mBEEF gives Co1 Fe1 Pt1 (P6$_3$/mmc) a magnetic moment of 5.15 μB/formula unit.
r2SCAN gives N1 Sc4 (C2/c) a magnetic moment of 0.00 μB/formula unit.
HSE06 predicts that Cd1 Ge1 O4 Sr1 (I-4) has a magnetic moment of 0.00 μB/formula unit.
r2SCAN+U predicts that Al3 Li5 Mo2 O10 (Cmc2$_1$) has a magnetic moment of 0.00 μB/formula unit.
r2SCAN gives Cd1 F6 Pd1 Zn1 (P-31c) a magnetic moment of 0.00 μB/formula unit.
r2SCAN+rVV10 gives Li1 Na1 S2 Zn1 (P3m1) a magnetic moment of 0.00 μB/formula unit.
r2SCAN+rVV10 predicts that Li1 O3 V1 (R3c) has a magnetic moment of 0.00 μB/formula unit.
HSE06 gives β-Ga2Se3 (Cc) a magnetic moment of 0.00 μB/formula unit.
r2SCAN predicts that SrCa2(OH)F5 (R-3m) has a magnetic moment of 0.00 μB/formula unit.
M06-SX gives Cs3 O4 Rb1 Rh1 (Cm) (remark: another spin order may be lower) a magnetic moment of 3.00 μB/formula unit.
PBEsol predicts that CuCo5 (Cmmm) (remark: doubtful; another spin order may be lower) has a magnetic moment of 7.96 μB/formula unit.
r2SCAN+rVV10 gives Ba1 P3 Rh3 (Fmmm) a magnetic moment of 0.00 μB/formula unit.
r2SCAN predicts that SrLaMgNbO6 (Pc) has a magnetic moment of 0.00 μB/formula unit.
r2SCAN predicts that Ag2 F6 Pt1 (P-31m) has a magnetic moment of 0.00 μB/formula unit.
r2SCAN gives Ge3 Ni4 P9 (R-3) a magnetic moment of 0.00 μB/formula unit.
r2SCAN gives B12 Cs7 H12 (R-3m) (remark: the magnetic order is undecided) a magnetic moment of 0.75 μB/formula unit.